Computed values

Q: What does PET-MAD-S 1.6 (machine-learned potential) give for Sc3YN (Pm-3m)?
A: The unit cell volume is 99.26 Å³, the number of formula units Z is 1 and the volume per atom is 19.85 Å³.

Task: estimate the PBEsol result for AlBi₂IS₄ (C2/m).
Answer: conventional cell volume 406.3 Å³ and number of atoms in the cell 16

Q: What does r²SCAN give for Ag24MnP24S23 (P1)?
A: The volume of the conventional unit cell (Z = 1) is 1495 Å³.

Q: What does r²SCAN give for Au3SiBi (Pmn21)?
A: The cell volume V is 217.4 Å³ and the number of atoms in the cell is 10.

Q: What does PBEsol give for BeMg₄S₅ (I4̄m2)?
A: The cell volume is 413.6 Å³, the number of formula units Z is 2 and the volume per atom is 20.68 Å³.

Task: estimate the r²SCAN+rVV10 result for Cl₄F₂HfRb₂ (C2/m).
Answer: cell volume V (18 atoms) 439.9 Å³

Q: What does r²SCAN give for CrRbSe₂ (R3m)?
A: The conventional cell volume (hexagonal axes) is 321.4 Å³ and the number of formula units Z is 3.

Q: What does PET-OMat-S (machine-learned potential) give for Cl₂CuLi (P3m1)?
A: The cell volume V (Z = 1) is 80.75 Å³.

Q: What does PBEsol give for Al₆Ir₅Rh (P4/mmm)?
A: The unit cell volume (12 atoms) is 160.0 Å³.

Task: estimate the MS2 result for Mo₂W (P4/mmm).
Answer: unit cell volume (6 atoms) 93.71 Å³

Q: What does rVV10 give for SnCdTiTe4 (R3m)?
A: The conventional cell volume (hexagonal axes) is 650.8 Å³ and the number of formula units Z is 3.

Q: What does PBEsol give for Hf3Zr5Al4 (Cm)?
A: The unit cell volume is 485.1 Å³ and the number of formula units Z is 2.

Q: What does EAM (force field) give for Fe₇Ti₂ (Fmmm)?
A: The unit cell volume is 464.0 Å³, the number of atoms in the cell is 36 and the volume per atom is 12.89 Å³.

Task: estimate the PET-OMat-S (machine-learned potential) result for Al₂PSb (P4̄m2).
Answer: unit cell volume 100.8 Å³, number of atoms in the cell 4 and volume per atom 25.19 Å³

Task: estimate the r²SCAN result for Fe₁₃Mn₃ (Amm2).
Answer: volume of the conventional unit cell 386.6 Å³ and number of atoms in the cell 32

Task: estimate the MS0 result for Cl₃CsIn (R3̄).
Answer: cell volume (hexagonal axes) 1014 Å³, number of atoms in the cell 30 and volume per atom 33.80 Å³

Task: estimate the PBEsol result for BaMg₂Se₃ (Cc).
Answer: unit cell volume (24 atoms) 688.1 Å³

Q: What does r²SCAN give for AgGdOTe (P4/nmm)?
A: The unit cell volume is 166.4 Å³ and the number of formula units Z is 2.

Q: What does r²SCAN give for hexalithium uranate (R3̄m)?
A: The unit cell volume (hexagonal axes, Z = 3) is 445.8 Å³.

Task: estimate the HSE06 result for Mg₂Pb₂SSe₃ (P4mm).
Answer: volume of the conventional unit cell 197.8 Å³ and number of formula units Z 1

Task: estimate the PBEsol result for Ta₃Te₄ (P6₃/m).
Answer: cell volume (Z = 2) 351.2 Å³ and volume per atom 25.09 Å³

Q: What does r²SCAN give for T′-La2PdO4 (I4/mmm)?
A: The unit cell volume (14 atoms) is 207.9 Å³.

Q: What does PBEsol give for CoCrO₆Sc₂ (R3̄)?
A: The volume of the unit cell (hexagonal axes, 30 atoms) is 297.8 Å³.

Task: estimate the LDA result for CdSe₂Te₃Zn₄ (Cm).
Answer: cell volume 519.6 Å³ and number of formula units Z 2